First-principles data

Compound	Space group	Case	Theory	Remark	Result
Nowotny phase Nb5Si3N	-	-	r²SCAN	-	free-carrier plasma energy without interband screening 3.44 eV; minimum principal-axis bare plasma energy ħω_p,min 3.05 eV; energy of the lowest-lying plasmon 20.46 eV; LSPR quality factor −ε′/ε″ (λ = 633 nm) 0.07; solar absorptance at zero transmittance 41 %; light transmittance τ_v of a 10 nm layer 24 %
ScRe2O6	P21/c	(100) surface plane, top layer a half layer of O, then Sc	r²SCAN	-	E_vac − E_F 3.64 eV
HfZrS4	P2/m	-2% uniaxial strain along [010]	r²SCAN+D3(BJ)	-	lowest zone-centre optic mode frequency (negative when imaginary) 21.25 cm⁻¹
CaMg2PtAl3Ge2	Amm2	-	r²SCAN	-	enthalpy of formation -0.61 eV per atom
FeCoAu2	P4mm	-	r²SCAN	-	ρ_calc 14.58 g cm⁻³; ΔE vs. competing phases 15 meV/atom; cohesive energy (E_coh) 4.15 eV per atom; N(E_F) 0.30 per eV per atom
LaPdCrO6	P-31c	-	r²SCAN+SOC	-	μ_orb of Pd (spins ∥ c) -0.003 μ_B; μ_orb of Cr (spins ∥ c) -0.016 μ_B; μ_orb of Pd (spins ∥ [1 −1 0]) 0.003 μ_B; μ_orb of Cr (spins ∥ [1 −1 0]) -0.036 μ_B
hexagonal lanthanum(III) oxide	-	substitutional Ag on the La site (AgLa)	r²SCAN with HSE06 band edges	further charges may be stable	(+2/0) charge transition level above the VBM 1.19 eV; (+2/0) charge transition level below the CBM 4.10 eV; (0/-2) charge transition level above the VBM 1.78 eV; (0/-2) charge transition level below the CBM 3.51 eV; (-2/-4) charge transition level above the VBM 4.93 eV; (-2/-4) charge transition level below the CBM 0.36 eV
SrCa2Ir	Cmcm	-	r²SCAN	-	absorption cross section per unit volume of a small sphere in water from 400 to 700 nm 26 μm²/μm³; absorption cross section per unit volume of a small sphere in water from 700 to 1350 nm 7.6 μm²/μm³
La2Ni4AsP3	P-4m2	-	r²SCAN	-	principal EFG component V_zz at the La site 1.17 ×10²¹ V/m²; EFG asymmetry parameter η at the La site 0.09; La quadrupolar coupling constant C_Q (absolute value) 5.81 MHz; maximum lanthanum nuclear quadrupole resonance (NQR) frequency 1.24 MHz; principal EFG component V_zz at the As site -14.0 ×10²¹ V/m²; EFG asymmetry parameter η at the As site 0.00
Ca2La2CuAgP4	Cm	-	LDA	doubtful: it includes the strain energy of another functional's geometry	enthalpy of formation -1.03 eV per atom
Y2ScAlC	P4/mmm	-	r²SCAN	-	N(E_F) 0.14 per eV per atom
SrNiTeO6	P312	-	HSE06	-	mean atomic volume 13.1 Å^3/atom
ZrRuSi	P-62m	-	PBEsol+DMFT	-	largest lasting magnetic moment of any d shell in the paramagnetic regime 0.093 μ_B; largest instantaneous d-shell magnetic moment 1.482 μ_B; mass enhancement factor 1.080
Li3Mo(PO4)2	C2/m	-	r²SCAN+U	-	E(VB) − E(VB−1) in the spin channel of the valence-band maximum 0.03 eV
W2ReC3	P-62m	neutral C monovacancy (VC)	r²SCAN	-	net magnetic moment of the vacancy supercell relative to the pristine supercell 0.00 μ_B
SrNi2S3	P41212	-	r²SCAN	-	stiffness matrix element C11 71.3 GPa; stiffness matrix element C12 62.2 GPa; stiffness matrix element C13 36.4 GPa; stiffness matrix element C33 129 GPa; stiffness matrix element C44 10.0 GPa; stiffness matrix element C66 4.9 GPa